Simulation summary

At the DFT (r2SCAN) level, Cu3BSe4 (I-42m) shows an elastic modulus c11 of 108 GPa, an elastic modulus c12 of 75.5 GPa, an elastic modulus c13 of 69.9 GPa, an elastic modulus c33 of 119 GPa, an elastic modulus c44 of 36.4 GPa and an elastic modulus c66 of 43.1 GPa. At the r2SCAN+rVV10 level, PtTa2Se7 (C2/m) shows an elastic modulus c11 of 35.4 GPa, an elastic modulus c12 of 12.7 GPa, an elastic modulus c13 of 25.9 GPa, an elastic modulus c22 of 157 GPa, an elastic modulus c23 of 33.6 GPa and an elastic modulus c33 of 90.0 GPa. According to DFT (r2SCAN), SnAl2Ba3Ge (Imm2) has an elastic modulus c11 of 82.2 GPa, an elastic modulus c12 of 15.1 GPa, an elastic modulus c13 of 17.1 GPa, an elastic modulus c22 of 62.1 GPa, an elastic modulus c23 of 20.8 GPa and an elastic modulus c33 of 62.1 GPa. At the DFT (r2SCAN) level, Sr4LaO10B3 (Cm) shows an elastic modulus c46 of 4.8 GPa. According to r2SCAN+U, W2O13P3 (P-1) has an elastic modulus c24 of 18.4 GPa, an elastic modulus c25 of 6.4 GPa, an elastic modulus c26 of 3.6 GPa, an elastic modulus c34 of 15.1 GPa, an elastic modulus c35 of 2.7 GPa and an elastic modulus c36 of -0.2 GPa. At the DFT (r2SCAN) level, Mg3Zr2 (R-3m) shows an elastic modulus c11 of 117 GPa, an elastic modulus c12 of 40.1 GPa, an elastic modulus c13 of 18.1 GPa, an elastic modulus c33 of 139 GPa, an elastic modulus c44 of 22.7 GPa and an elastic modulus c14 of -17.9 GPa. According to r2SCAN+U, NiV2P3O12 (P-1) has an elastic modulus c44 of 65.0 GPa, an elastic modulus c55 of 59.0 GPa, an elastic modulus c66 of 63.4 GPa, an elastic modulus c14 of 5.4 GPa, an elastic modulus c15 of -1.2 GPa and an elastic modulus c16 of 0.4 GPa. At the DFT (r2SCAN) level, AlInY4O (Cmcm) shows an elastic modulus c44 of 31.8 GPa, an elastic modulus c55 of 50.8 GPa and an elastic modulus c66 of 31.7 GPa. According to DFT (r2SCAN), CuPdRhSb (F-43m) (remark: elastically unstable) has an elastic modulus c11 of 168 GPa, an elastic modulus c12 of 175 GPa and an elastic modulus c44 of 75.7 GPa. According to DFT (r2SCAN), CuPdSr2 (P2_1/m) has an elastic modulus c11 of 50.2 GPa, an elastic modulus c12 of 27.9 GPa, an elastic modulus c13 of 19.7 GPa, an elastic modulus c22 of 62.6 GPa, an elastic modulus c23 of 26.7 GPa and an elastic modulus c33 of 59.3 GPa. According to r2SCAN+U, KMnPO4·H2O (Pmn21) (remark: elastically unstable) has an elastic modulus c11 of 115 GPa, an elastic modulus c12 of 24.4 GPa, an elastic modulus c13 of 29.9 GPa, an elastic modulus c22 of 73.4 GPa, an elastic modulus c23 of 34.0 GPa and an elastic modulus c33 of 101 GPa. At the DFT (r2SCAN) level, TiHfB3 (Cmcm) shows an elastic modulus c44 of 245 GPa, an elastic modulus c55 of 177 GPa and an elastic modulus c66 of 222 GPa. According to DFT (r2SCAN), AgMg2Sr2 (C2/c) has an elastic modulus c46 of 1.8 GPa. According to r2SCAN+rVV10, BeCd3Te4 (P-43m) has an elastic modulus c11 of 61.5 GPa, an elastic modulus c12 of 38.8 GPa and an elastic modulus c44 of 23.6 GPa. According to DFT (r2SCAN), Ru3Hf3GeAs2 (P-62m) has an elastic modulus c11 of 339 GPa, an elastic modulus c12 of 138 GPa, an elastic modulus c13 of 157 GPa, an elastic modulus c33 of 306 GPa and an elastic modulus c44 of 94.9 GPa. According to r2SCAN+rVV10, AlGaSbAs (R3m) has an elastic modulus c11 of 115 GPa, an elastic modulus c12 of 36.0 GPa, an elastic modulus c13 of 32.5 GPa, an elastic modulus c33 of 132 GPa, an elastic modulus c44 of 33.2 GPa and an elastic modulus c14 of -10.1 GPa.